First-principles data

formula, space group, method, remark, result
rhombohedral GeSi3, "R3m, rhombohedral", GGA-PBEsol, -, volume of the unit cell (hexagonal axes) 249.2 Å³; number of formula units Z 3; volume per atom 20.77 Å³
trigonal HfVBr6, "P-31m, trigonal", r2SCAN+U+rVV10, -, volume of the conventional unit cell (8 atoms) 240.2 Å³; volume per atom 30.03 Å³
orthorhombic KPS3, "Immm, orthorhombic", r²SCAN, -, cell volume V 530.6 Å³; number of formula units Z 4; volume per atom 26.53 Å³
tetragonal Ti2PtNiCu2Al2, "P-4m2, tetragonal", SevenNet-0 (machine-learned potential), -, unit cell volume (Z = 1) 110.7 Å³
hexagonal Sc6RuTe2, "P-62m, hexagonal", GGA-PBE, -, cell volume V 200.2 Å³; number of formula units Z 1; volume per atom 22.24 Å³
alpha-cristobalite GeO2, P41212, HSE, -, conventional cell volume 187.3 Å³; number of atoms in the cell 12; volume per atom 15.61 Å³
orthorhombic PbCl2, -, r²SCAN, -, unit-cell volume 319.3 Å³; number of formula units Z 4
orthorhombic CaLa2Zn, "Immm, orthorhombic", r²SCAN, -, unit cell volume 252.2 Å³; number of formula units Z 2
PbCdO2, P4/mmm, r²SCAN, -, cell volume 61.89 Å³; number of formula units Z 1
tetragonal Ti12ZnGa3, "P4/mmm, tetragonal", r²SCAN, -, volume of the conventional unit cell 258.7 Å³; number of atoms in the cell 16
GaScO3, R3c, SevenNet-0 (machine-learned potential), -, unit cell volume (hexagonal axes) 329.4 Å³; number of formula units Z 6
monoclinic AuPd3Sn4, "C2/m, monoclinic", GGA-PBE, -, conventional cell volume (16 atoms) 349.0 Å³; volume per atom 21.82 Å³
monoclinic SrCaSe4, "C2, monoclinic", r²SCAN, -, unit cell volume 331.8 Å³; number of formula units Z 2
CrAu5, Cmmm, HSEsol, -, unit-cell volume (12 atoms) 200.5 Å³
monoclinic NaSr2OsO6, "P21/c, monoclinic", r²SCAN, -, cell volume V (20 atoms) 268.0 Å³
B10N8AsP, C222, HSE, -, unit cell volume 278.4 Å³; number of formula units Z 2; volume per atom 6.961 Å³
tetragonal KO3, "I4/mcm, tetragonal", r²SCAN, -, cell volume V (32 atoms) 523.8 Å³
tetragonal Hf3ZrO8, "P-4m2, tetragonal", PET-OMat-S (machine-learned potential), -, unit-cell volume 135.9 Å³; number of formula units Z 1
orthorhombic ordered Cs0.5Rb0.5KZnO2, "Amm2, orthorhombic", rMS-RPBEl, -, unit cell volume 506.6 Å³; number of atoms in the cell 20; volume per atom 25.33 Å³
LiNpN2, I41/amd, r²SCAN, -, cell volume V 208.0 Å³; number of atoms in the cell 16; volume per atom 13.00 Å³
SrMnIrAs2, F222, HSE, doubtful: it relaxed to a cell whose proportions differ from the given one's by over 8%, unit-cell volume 407.8 Å³; number of atoms in the cell 20; volume per atom 20.39 Å³
cubic SnSe2, "Pa-3, cubic", r2SCAN+rVV10, -, volume of the unit cell 348.1 Å³; number of formula units Z 4
hexagonal SrMg3, "P63/mmc, hexagonal", MACE-MPA-0 (machine-learned potential), -, unit cell volume (8 atoms) 239.4 Å³; volume per atom 29.93 Å³
rhombohedral ordered Cd0.5Zn0.5S, "R3m, rhombohedral", GGA-PBEsol, -, cell volume (hexagonal axes) 263.1 Å³; number of atoms in the cell 12; volume per atom 21.93 Å³
CdClF, R-3m, HSE06+D3, -, "volume of the unit cell (hexagonal axes, 18 atoms) 335.2 Å³"
Cu2Al, P-3m1, r²SCAN, -, unit cell volume (Z = 2) 73.98 Å³
tetragonal TiCoZn2, "P4/mmm, tetragonal", SevenNet-0 (machine-learned potential), -, unit cell volume 53.69 Å³; number of formula units Z 1; volume per atom 13.42 Å³
trigonal KCo2ScS4, "P-3m1, trigonal", r2SCAN+rVV10, -, unit cell volume 162.9 Å³; number of atoms in the cell 8
monoclinic BaMoTeO5F2, "P21/c, monoclinic", r²SCAN, -, unit cell volume (40 atoms) 612.0 Å³
monoclinic SrHo2Ni2P4, "C2/c, monoclinic", GGA-PBE, -, cell volume V 721.4 Å³; number of atoms in the cell 36
tetragonal Ca2Au4AlSi3, "P-4m2, tetragonal", r²SCAN, -, volume of the unit cell (10 atoms) 190.4 Å³; volume per atom 19.04 Å³
orthorhombic CsNa2SbSe2S2, "Fmm2, orthorhombic", r²SCAN, -, unit cell volume (32 atoms) 1009 Å³